Computed values

| Crystal | Space group | Case | Theory | Remark | Result |
|---|---|---|---|---|---|
| Bi(0001) on Ti2GaN(0001) | - | - | r²SCAN+rVV10 | - | work of separation (WoS) 2.22 J/m²; shortest interfacial contact distance 2.78 Å; CPD -0.671 eV |
| Ca2In5Sn | Pbam | - | r2SCAN meta-GGA | - | energy width ΔE of the hyperbolic window 0.00 eV; mean imaginary part of the interband dielectric function from 800 to 2500 nm 48 |
| MnAuSb2 | Pm | - | r2SCAN meta-GGA | - | main component V_zz of the EFG tensor at Mn -1.65 ×10²¹ V/m²; EFG asymmetry (Mn) 0.39; magnitude of C_Q(Mn) 13.2 MHz; highest nuclear quadrupole resonance frequency of manganese 3.84 MHz |
| CaSiN2 | Pbca | at T = 300 K | r2SCAN meta-GGA | - | lattice thermal conductivity 3.3 W m-1 K-1; monoisotopic lattice thermal conductivity 3.3 W m-1 K-1; phonon thermal conductivity for a grain size of 100 nm 2.6 W m-1 K-1; thermal diffusivity of the lattice 1.4 mm²/s; C_V 2.28 MJ/(m³ K); heat-capacity-weighted mean anharmonic linewidth relative to frequency (%) 3.0 |
| La2MgPdO6 | P21/c | at 300 K | r2SCAN meta-GGA | - | κ_L along a 5.0 W m-1 K-1; lattice thermal conductivity κ_l in the b direction 4.1 W m-1 K-1; c-axis lattice thermal conductivity 5.0 W m-1 K-1 |
| MgGeP2 | I-42d | phosphorus-site chlorine (Cl(P)), 1 of 16 replaced | HSE06 hybrid DFT | - | a 5.745 Å; lattice parameter c 10.84 Å; average distance from the impurity site to the 4 nearest atoms 2.666 Å; ΔV/V (per-atom volumes) 1.489 % |
| Ta2MoN | P4/nmm | - | r2SCAN meta-GGA | - | enthalpy of formation -0.67 eV/atom |
| CaMgNi4 | F-43m | (110) surface | r2SCAN meta-GGA | - | work function φ 3.55 eV |
| SrMn2B6 | Immm | - | r2SCAN meta-GGA | - | magnetic moment per atom 0.00 μ_B/atom |
| Y3Ir2Ge3 | Cmcm | neutral vacant yttrium site (Va(Y)), 8f site at (0, 0.41, 0.11), Y-rich conditions | r2SCAN meta-GGA | - | E_f (unrelaxed) 4.25 eV; net moment change 0.0 μB |
| C20H18CdN8O10 | P-1 | - | r²SCAN+rVV10 | - | convex hull distance ΔE_hull 275 meV/atom; E_coh 4.96 eV/atom; density 1.82 g/cm³ |
| Ag4TeSe2(001) | P1 | - | r²SCAN+rVV10 | perhaps lowered by a distortion | surface energy σ 0.49 J/m² |
| Hf2TiSSe5 | P3m1 | +0.5% equibiaxial strain in (0001) | r²SCAN+D3(BJ) | - | V/N 23.7 A^3/atom |
| Cu3In2Ga3P2S6 | P-4m2 | - | r²SCAN+rVV10 | - | density 4.57 g/cm³; decomposition energy (negative if stable) 11 meV/atom; E_coh 3.88 eV/atom |
| olivine Mg2GeO4 | - | native germanium interstitial (Ge(i)) | r²SCAN with HSE06 band edges | - | number of unpaired spins in charge state +4 0.00; number of unpaired spins in charge state +3 1; number of unpaired spins in charge state +2 0.00; number of unpaired spins in charge state 0 0.00 |
| KBaMnCl5 | C2/c | - | r²SCAN+U+rVV10 | - | calculated E_gap 4.72 eV |